formula & symmetry & case & theory & remark & result \\
\hline
Ca2Sb2S5 & P21/c & - & r²SCAN+rVV10 & - & calculated least direct gap 1.75 eV; calculated band gap with spin-orbit coupling 1.70 eV \\
argutite (germania) & - & complex of Sb incorporated on the Ge sublattice and a Ge monovacancy & DFT-HSE06 & the host may rearrange around Sb_Ge–v_Ge(+1); v_Ge(0) can rearrange into a lower defect; the host may rearrange around v_Ge(0); v_Ge can rearrange into a lower defect & binding energy (positive if they attract) (Sb_Ge(+1) + v_Ge(0) → Sb_Ge–v_Ge(+1)) 0.66 eV \\
FeCoSe3 & P21/m & - & r²SCAN+rVV10 & - & net moment 0.00 μB/atom \\
Zr5SiSb3 & P63/mcm & - & DFT-r2SCAN & - & bulk modulus 122 GPa \\
NpCoRbSe3 & P21/m & - & r²SCAN+rVV10 & - & energy above hull 31 meV/atom; cohesive energy 4.41 eV/atom; density 5.90 g/cm³; formation energy with spin-orbit coupling -1.254 eV/atom \\
Al3TiN4 & I4/mmm & Pb incorporated on the Ti sublattice, 20% Pb & BEEF-vdW & - & density of states within about 0.4 eV of the Fermi level 0.292 states/eV per atom \\
Hf2MoCu & Fm-3m & - & DFT-r2SCAN & - & interband ε2 (0.5 eV) 50; interband ε2 (0.75 eV) 69; interband ε2 (1 eV) 53; interband ε2 (1.25 eV) 35; interband ε2 (1.5 eV) 30; interband ε2 (2 eV) 23 \\
AgRhMo & Imm2 & - & DFT-HSE06 & - & lowest optical phonon at the zone centre (negative if imaginary) 139.5 cm⁻¹ \\